When trigonal Hg2AsF (P3m1, #156) is calculated with PBE+D3(BJ), the cell volume (4 atoms) is 93.92 Å³.